Calculated properties

- Nb₂In₅ (100) (P4/mbm, tetragonal), 10.0 Å thick film: HSE calculated band gap 0.0 eV
- C-type lanthanum oxide: HSE calculated band gap 4.9 eV [measured: La2O3 (C-form, Ia-3): optical gap = 5.6 eV (film, onset of strong absorption, UV absorption edge)]
- Os₂N (P6₃/mmc, hexagonal): HSEsol calculated band gap 0.0 eV
- Ba₂Cu₃VS₆ (C2/c, monoclinic): HSEsol calculated band gap 1.6 eV
- C5H10ErNO8 (P21): HSE (remark: 4f levels left out) calculated band gap 6.4 eV
- NaLuS₂ (sodium lutetium sulfide) (R3̄m, rhombohedral): HSE calculated band gap 3.3 eV
- Zn2SiO4 (R-3): HSEsol calculated band gap 4.8 eV [measured: band gap = 5.4 eV (willemite)]
- Nb2TaIr (P42/mmc): HSEsol calculated band gap 0.0 eV
- C8H18Cl2N2O2Zn (P-1): HSE calculated band gap 6.5 eV
- MgZn₂Hg₂Te₅ (Imm2, orthorhombic): r2SCAN50 calculated band gap 3.6 eV
- Ti₂P₄TeSe₁₁ (P1, triclinic): r2SCANh calculated band gap 1.8 eV
- RbAlBiH (R3m, rhombohedral): HSE calculated band gap 1.3 eV